r²SCAN predicts that Mg2CoCr3S8 in R-3m has a cell volume V (hexagonal axes) of 768.2 Å³, a number of atoms in the cell of 42 and a volume per atom of 18.29 Å³. GGA-PBEsol gives Hf4Ir4Co2Ni2Al3Ga in Fmm2 a volume of the conventional unit cell of 932.6 Å³ and a number of formula units Z of 4. HSE gives Cu2ZrS3 in C2/m a unit cell volume of 461.1 Å³ and a number of atoms in the cell of 24. r²SCAN gives Hf4TaN5 in I4/m a volume of the conventional unit cell (20 atoms) of 227.8 Å³. PBEsol+D3 gives calcium hydride (CaH2) in P42/mnm a unit cell volume (Z = 2) of 88.44 Å³. r²SCAN gives MgS2O6 in P21/c a unit cell volume (18 atoms) of 233.8 Å³. r²SCAN predicts that WTe3O12 in R-3 has a unit-cell volume (hexagonal axes) of 566.4 Å³ and a number of atoms in the cell of 48. HSE predicts that Ru2CoPt4Al in P4/mmm (remark: not the ground state; doubtful) has a volume of the unit cell of 114.8 Å³ and a number of atoms in the cell of 8. GGA-PBEsol predicts that CdCS3 in R-3c has a volume of the unit cell (hexagonal axes) of 587.7 Å³ and a number of formula units Z of 6. SevenNet-l3i5 (machine-learned potential) predicts that K4TaNb3N8 in P-4 has a volume of the unit cell (16 atoms) of 305.8 Å³ and a volume per atom of 19.11 Å³. r²SCAN gives Ni2BC in Cc a volume of the conventional unit cell of 257.7 Å³ and a number of atoms in the cell of 32. GGA-PBE predicts that Cs4H4SeS3O16 in P1 has a conventional cell volume (Z = 1) of 514.4 Å³. GGA-PBEsol gives SrCa4Bi2O2 in Pmm2 a cell volume V (Z = 1) of 221.1 Å³. GGA-PBE gives TaSeS in R3m a cell volume V (hexagonal axes, Z = 3) of 211.5 Å³ and a volume per atom of 23.50 Å³. r²SCAN predicts that gallium selenate (Ga2(SeO4)3) in R-3 has a unit cell volume (hexagonal axes) of 1388 Å³ and a number of atoms in the cell of 102. r2SCAN+rVV10 gives TiCoCl6 in R3 a conventional cell volume (hexagonal axes, Z = 3) of 542.9 Å³.